DFT results

* tetragonal Ca2PdO2Cl2 (I4/mmm): DFT-PBEsol unit cell volume 233.5 Å³, number of formula units Z 2
* rhombohedral tin diselenide (R-3m): rev-vdW-DF2 unit cell volume (hexagonal axes, Z = 6) 472.3 Å³
* BaSe3S4 (P3): r2SCAN+rVV10 unit cell volume 664.6 Å³, number of atoms in the cell 24
* Ca2HfBiO6 (R3): DFT-PBEsol cell volume (hexagonal axes) 415.2 Å³, number of atoms in the cell 30, volume per atom 13.84 Å³
* Sc3Al2N5 (I4/mmm): DFT (LDA) cell volume V (20 atoms) 199.4 Å³
* ZrSnO4 (Cmmm): vdW-DF-cx cell volume (Z = 2) 153.8 Å³
* rhombohedral In3Al2As5 (R3m): DFT-r2SCAN cell volume (hexagonal axes) 784.9 Å³, number of atoms in the cell 30
* trigonal In3W4Se11 (P3): vdW-DF3-opt2 volume of the unit cell (Z = 2) 837.4 Å³, volume per atom 23.26 Å³
* Tl4SiS4 (Cc): HSEsol unit cell volume 982.1 Å³, number of formula units Z 4
* BN (Fmm2): GFN1-xTB (tight binding) volume of the unit cell (8 atoms) 74.28 Å³, volume per atom 9.285 Å³
* monoclinic Rh3Pd2PtO6 (C2/m): DFT-PBEsol volume of the unit cell 282.1 Å³, number of atoms in the cell 24
* CuAu-ordered copper aluminum diselenide: DFT-r2SCAN unit cell volume (4 atoms) 86.28 Å³
* Cs2Mn3Te4 (Ibam): DFT-r2SCAN cell volume (36 atoms) 1297 Å³, volume per atom 36.02 Å³
* hexagonal LaMg2MnP3 (P63/mmc): r2SCAN+rVV10 conventional cell volume 320.0 Å³, number of formula units Z 2
* orthorhombic Ca9Cu7Ag2 (Pmmm): DFT-r2SCAN cell volume V 478.8 Å³, number of formula units Z 1, volume per atom 26.60 Å³
* hexagonal SnSiO4 (P63): MACE-MPA-0 (machine-learned potential) volume of the conventional unit cell 237.1 Å³, number of atoms in the cell 12